{"formula": "CsSnSbSe3", "sg": "P2_1/m", "xc": "r2SCAN+rVV10", "volume [Å³/atom]": 33.8}
{"formula": "La2Cr2C3", "sg": "C2/m", "xc": "r2SCAN", "Neel temperature [K]": 318, "mean field temperature [K]": 487, "Curie Weiss temperature [K]": 184, "magnon bandwidth [meV]": 434}